According to r2SCAN meta-GGA, Cr5Rh6Pd (Immm) has a cohesive energy of 4.65 eV/atom, a states at Fermi level of 0.75 per eV per atom, an unenhanced Sommerfeld coefficient of 21.2 mJ/(mol K²) and a density of 9.94 g/cm³.

At the r2SCAN meta-GGA level, V4Al3 (I4/mmm) shows a cohesive energy of 4.45 eV/atom, a states at Fermi level of 0.50 per eV per atom, an unenhanced Sommerfeld coefficient of 8.26 mJ/(mol K²) and a density of 4.76 g/cm³.